Simulation summary

We ran MACE-MPA-0 (machine-learned potential) on MoAl₂ (No. 139) and found that its unit cell volume is 90.69 Å³ and its number of formula units Z is 2.

When high-temperature tetragonal niobium oxide phosphate is calculated with SevenNet-0 (machine-learned potential), the unit cell volume (14 atoms) is 177.5 Å³.

When RbYIn2Cl6 (R3) is calculated with HSE06 hybrid DFT, the unit cell volume (hexagonal axes) is 1073 Å³ and the number of atoms in the cell is 30.

We ran r2SCAN+U on PuV₃O₉ (No. 15) and found that its unit cell volume is 1001 Å³ and its number of formula units Z is 4.

We ran r2SCAN+rVV10 on vanadium monotelluride (No. 129) and found that its unit cell volume (4 atoms) is 101.8 Å³.

When Sc2RuZn2 (I4/mmm) is calculated with r2SCAN+SOC, the unit cell volume (10 atoms) is 168.9 Å³.

We ran SevenNet-0 (machine-learned potential) on SrFeOsO₆ (No. 149) and found that its unit cell volume is 127.5 Å³, its number of atoms in the cell is 9 and its volume per atom is 14.17 Å³.

We ran vdW-DF-cx on ZrWO₄ (No. 123) and found that its unit cell volume is 62.48 Å³ and its number of atoms in the cell is 6.

When ZrWN₂ (No. 166) is calculated with DFT (PBE), the unit cell volume (hexagonal axes) is 133.2 Å³ and the number of atoms in the cell is 12.

When KZr₂N₂Se₂ (No. 166) is calculated with r2SCAN meta-GGA, the unit cell volume (hexagonal axes) is 399.8 Å³ and the number of atoms in the cell is 21.

When Na3PO4 (Cmcm) is calculated with r2SCAN+rVV10, the unit cell volume (Z = 4) is 441.3 Å³.

When CsMgNbO₄ (No. 216) is calculated with r2SCAN+rVV10, the unit cell volume is 647.1 Å³ and the number of atoms in the cell is 28.

We ran r2SCAN meta-GGA on BeCu₂SnSe₄ (No. 5) and found that its unit cell volume (16 atoms) is 345.1 Å³.

We ran HSE06 hybrid DFT on TiPdGeSi (Pmn21) and found that its unit cell volume is 127.4 Å³, its number of atoms in the cell is 8 and its volume per atom is 15.92 Å³.

When Al₂Co (No. 123) is calculated with PET-OMat-S (machine-learned potential), the unit cell volume is 44.80 Å³ and the number of atoms in the cell is 3.

When K₂CuP (No. 63) is calculated with r2SCAN meta-GGA, the unit cell volume is 417.8 Å³, the number of formula units Z is 4 and the volume per atom is 26.11 Å³.

We ran rVV10 on C₁₀H₂F₄O₂S (No. 2) and found that its unit cell volume is 438.3 Å³, its number of atoms in the cell is 38 and its volume per atom is 11.54 Å³.

When AuAg (No. 227) is calculated with PET-OMAD-S (machine-learned potential), the unit cell volume is 535.7 Å³, the number of atoms in the cell is 32 and the volume per atom is 16.74 Å³.

We ran r2SCAN meta-GGA on CdGeTeO6 (P312) and found that its unit cell volume is 107.7 Å³ and its number of atoms in the cell is 9.

We ran r2SCAN+rVV10+SOC on Ga₃Al₂N₃As₂ (No. 160) and found that its unit cell volume (hexagonal axes, Z = 3) is 451.3 Å³ and its volume per atom is 15.04 Å³.

We ran HSE12 on Ti₃Au₂ (No. 139) and found that its unit cell volume is 168.5 Å³ and its number of formula units Z is 2.

When SrAlGe₃ (No. 107) is calculated with r2SCAN meta-GGA, the unit cell volume is 221.5 Å³, the number of formula units Z is 2 and the volume per atom is 22.15 Å³.

When cesium hexafluoronickelate(IV) (No. 225) is calculated with r2SCAN+U, the unit cell volume (Z = 4) is 703.4 Å³.

We ran DFT (PBE) on orthorhombic lanthanum gallate and found that its unit cell volume (Z = 4) is 245.3 Å³.